Simulation summary

Co4Pt5In (P4/mmm); PBEsol+DMFT; electronic heat capacity coefficient γ 207.6 mJ/(mol K²)
SnPtNi6 (P4/mmm); PBEsol+DMFT; electronic heat capacity coefficient γ 47.376 mJ/(mol K²)
Mg14VZn (Amm2); r2SCAN; energy above hull 57 meV/atom; cohesive energy 1.84 eV/atom; states at Fermi level 0.33 per eV per atom; unenhanced Sommerfeld coefficient 12.5 mJ/(mol K²); density 2.22 g/cm³
N₃₂TiZn₁₆Zr₁₅ (Pm); r²SCAN, harmonic; ratio of the lowest phonon gap's upper edge to its lower (1 if there is no gap) by r2SCAN 1.03; zero-point energy by r2SCAN 65.6 meV per atom; vibrational entropy at 298 K by r2SCAN 1312 J/(mol K)
TiBiO3 (R-3c); PBEsol+DMFT; electronic heat capacity coefficient γ 6.915 mJ/(mol K²)
Co₂In₄SnZr₄ (P2/m); r2SCAN; energy above hull 22 meV/atom; cohesive energy 4.51 eV/atom; states at Fermi level 0.28 per eV per atom; unenhanced Sommerfeld coefficient 7.3 mJ/(mol K²); density 7.88 g/cm³; formation energy with spin-orbit coupling -0.412 eV/atom
Ni₄Ta (I4/m); r2SCAN; energy above hull 55 meV/atom; cohesive energy 5.53 eV/atom; states at Fermi level 1.18 per eV per atom; unenhanced Sommerfeld coefficient 13.95 mJ/(mol K²); density 11.77 g/cm³; formation energy with spin-orbit coupling -0.223 eV/atom
AlLaPd₂ (R3̄m); PBEsol+DMFT; electronic heat capacity coefficient γ 4.884 mJ/(mol K²)